Computed values

Crystal; Symmetry; Method; Formation energy [eV per atom]
Ce2MnO2S2; C2/m; r2SCAN meta-GGA; -2.7